First-principles data

Calculations on a silver vacancy in Rb$_{2}$AgNbS$_{4}$ (Fddd, orthorhombic) with HSE06 hybrid DFT yield a (+/-) CTL above the VBM of 0.76 eV and a (+/-) CTL below the CBM of 2.38 eV. With r2SCAN meta-GGA, we obtain for Ba$_{2}$CeTi$_{3}$H$_{3}$O$_{6}$ (P6$_{3}$/mmc, hexagonal) a net magnetic moment μ of 0.00 μB per atom. With r²SCAN+rVV10, we obtain for KICl$_{2}$ (P2$_{1}$/c, monoclinic) an energy above hull (E$_{hull}$) of 0.0 meV/atom, a cohesion energy of 2.56 eV per atom, a density of 3.06 g/cm³ and a ΔE$_{f}$ with SOC of -1.309 eV per atom. Calculations on amorphous La50Bi39Hf11 oxide with r²SCAN+rVV10 (remark: a learned potential made the glass; this method failed its lab check; its conductivities tend to be low) yield an AF thermal conductivity at 100 K of 0.348 W m-1 K-1, an AF thermal conductivity at 150 K of 0.455 W m-1 K-1, an AF thermal conductivity at 200 K of 0.529 W m-1 K-1, an AF thermal conductivity at 250 K of 0.577 W m-1 K-1, an AF thermal conductivity at 400 K of 0.648 W m-1 K-1 and an AF thermal conductivity at 500 K of 0.668 W m-1 K-1. With DFT (PBEsol), we obtain for Zn$_{2}$Sn$_{2}$GeO$_{8}$ (C2, monoclinic) a cell volume per atom of 11.7 A^3/atom. Calculations on LaAgPb (P6$_{3}$mc, hexagonal) with r²SCAN + spin-orbit coupling (remark: The undoped crystal's own electrons and holes change the coefficient by 10 μV/K or more up to 10²⁰ per cm³ at 300 K, up to 10²⁰ at 600 K and up to 10²⁰ at 900 K, and the second set's often at heavier doping and lower temperature too. Those values, of which some even have their sign reversed, hang on the overlap, and on giving electrons and holes the same relaxation time. r2SCAN can close a real gap) yield a Seebeck coefficient along a at zero doping and T = 300 K of -32 μV/K, a Seebeck coefficient along a at zero doping and T = 600 K of -33 μV/K, a Seebeck coefficient along a at zero doping and T = 900 K of -25 μV/K, an undoped c-axis Seebeck coefficient at room temperature of -84 μV/K, an undoped c-axis Seebeck coefficient at 600 K of -100 μV/K and an undoped c-axis Seebeck coefficient at 900 K of -81 μV/K. With SCAN+rVV10, we obtain for AuLaO$_{2}$ (P6$_{3}$/mmc, hexagonal) a computed E$_{gap}$ of 0.28 eV. With r²SCAN+rVV10, we obtain for HgInAlTe2Se2 (P1) an average Bader volume per Hg atom of 27.6 Å3, an average Bader volume per In atom of 22.6 Å3, an average Bader volume per Al atom of 7.4 Å3, an average Bader volume per Te atom of 41.5 Å3 and an average Bader volume per Se atom of 35.3 Å3. Calculations on GdAl22O34 (P-1) with r2SCAN meta-GGA yield a net magnetic moment μ of 0.00 μB per atom. With TM, we obtain for Au$_{2}$CuSn (R3m, rhombohedral) a density of states within about 0.2 eV of the Fermi energy of 0.348 states/eV per atom and a mean magnitude of the group velocity on the Fermi surface of 9.625 10⁵ m/s. Calculations on ScRuGe (Pnma, orthorhombic) with r2SCAN meta-GGA yield a cell volume per atom of 16.7 A^3/atom. Calculations on K$_{2}$TlCd$_{2}$F$_{7}$ (I4/mmm, tetragonal) with r2SCAN meta-GGA yield a cell volume per atom of 17.7 A^3/atom.